MgAu5 (C2/m) by r²SCAN -> states at the Fermi level per eV per atom of its element (Au 5d) 0.084
ZnAlY6Mg4 (P2/m, #10), (1,1) superlattice by r²SCAN -> volume 25.9 Å³ per atom
PdCdCsF6 (Imma, #74) by r²SCAN -> electron mass (along c) 1.3 m_e, electron mass (along a) 2.9 m_e
C21N (P-1, #2), (001)-oriented surface by r2SCAN+rVV10 -> work function 3.53 eV
Ni4MgP2 (P42/mnm, #136) by r²SCAN -> quadrupole coupling size (Ni) 8.75 MHz, highest NQR line (Ni) 4.38 MHz, field gradient Vzz (P) 2.50 ×10²¹ V/m², field gradient's asymmetry (P) 0.19
MoW5Nb6 (Immm, #71) by r²SCAN (remark: metallic, and in good metals electrons carry most of the heat) -> bulk over shear modulus 3.11, longitudinal sound speed 5.15 km/s, transverse sound speed 2.45 km/s, mean sound speed 2.75 km/s, Debye temperature 320 K, minimum lattice thermal conductivity 0.85 W/(m K)
CaBaO2 (Pnma, #62), hole carriers by r2SCAN + spin-orbit coupling -> Seebeck coefficient at 900 K (doping 1e+18 per cm³) 760 μV/K, Seebeck coefficient at 900 K (doping 1e+19 per cm³) 561 μV/K, Seebeck coefficient at 900 K (doping 1e+20 per cm³) 364 μV/K, Seebeck coefficient at 900 K (doping 1e+21 per cm³) 178 μV/K
C12H10Cl2HgN2O4 (P-1, #2) by r2SCAN+rVV10 -> field gradient Vzz (N) -7.11 ×10²¹ V/m², field gradient's asymmetry (N) 0.30, quadrupole coupling size (N) 3.52 MHz, highest NQR line (N) 2.90 MHz, field gradient Vzz (Cl) -8.43 ×10²¹ V/m², field gradient's asymmetry (Cl) 0.36